{"formula": "Pb₆SiI₁₄", "sg": "R-3", "xc": "rev-vdW-DF2", "unit cell volume (hexagonal axes, Z = 3) [Å³]": 2618}
{"formula": "NiYGe₃", "sg": "Cmmm", "xc": "B3LYP", "unit cell volume [Å³]": 372.4, "number of atoms in the cell": 20}
{"formula": "LaIr4Sn3As9", "sg": "R3", "xc": "r2SCAN+rVV10", "unit cell volume (hexagonal axes, 51 atoms) [Å³]": 1005}
{"formula": "Ta₂TbSmNd₄N₈", "sg": "C2/m", "xc": "r2SCAN", "unit cell volume [Å³]": 462.1, "number of formula units Z": 2}